Calculated properties

Compound & Space group & Functional & Result \\
\hline
hexagonal La2O3 & P-3m1 & HSE06 & volume of the unit cell 81.65 Å³; number of formula units Z 1 \\
Tm5Y11O24 & P1 & r2SCAN & volume of the unit cell (40 atoms) 585.2 Å³; volume per atom 14.63 Å³ \\
NaScTe2 & P63/mmc & r2SCAN & volume of the unit cell (Z = 2) 235.2 Å³ \\
Ca2Rh2Zn & Immm & MACE-MPA-0 (machine-learned potential) & volume of the unit cell 208.5 Å³; number of atoms in the cell 10 \\
KSnI3 & Cmcm & r2SCAN & volume of the unit cell (Z = 4) 833.2 Å³ \\
orthorhombic EuScZn4 & Pmmm & SOGGA11 & volume of the unit cell 128.1 Å³; number of formula units Z 1; volume per atom 21.34 Å³ \\
orthorhombic Al3P2As & Imm2 & PBEsol & volume of the unit cell 254.9 Å³; number of atoms in the cell 12 \\
SnSb2Se2Te2 & R3m & vdW-DF2 & volume of the unit cell (hexagonal axes) 731.5 Å³; number of atoms in the cell 21 \\
B1 YN & - & PBEsol & volume of the unit cell (Z = 4) 114.0 Å³; volume per atom 14.24 Å³ \\
orthorhombic Sr2BN2F & Pnma & r2SCAN & volume of the unit cell 393.1 Å³; number of formula units Z 4 \\
tetragonal YScInAl & P4mm & r2SCAN & volume of the unit cell (4 atoms) 91.19 Å³ \\
Ta2In2C & R-3m & r2SCAN & volume of the unit cell (hexagonal axes, Z = 3) 261.6 Å³ \\